crystal & symmetry & system & method & result \\
\hline
Rb$_{4}$H$_{3}$Cl & Cmmm & - & r2SCAN+rVV10 & Rb 4p electron count per atom (filled states) 6.0; occupied Rb 4p band center relative to the valence band maximum -10.55 eV; H 1s electron count per atom (filled states) 1.6; occupied H 1s band center relative to the valence band maximum -0.47 eV; Cl 3p electron count per atom (filled states) 5.8; occupied Cl 3p band center relative to the valence band maximum -2.87 eV \\
CoPTe & Pca2$_{1}$ & - & r²SCAN & Bader volume averaged over Co sites 11.3 Å³; Bader volume averaged over P sites 16.7 Å³; Bader volume averaged over Te sites 22.1 Å³ \\
AcCuAsH & P3m1 & - & HSE06 & theoretical bandgap 0.82 eV \\
Sr3Te2Se & P-3m1 & (10-10) surface, ending in Sr (out of SrTe) over Te (out of SrTe) and SrSe, from the bulk band edges & HSE06 & surface electron affinity (EA) 0.73 eV \\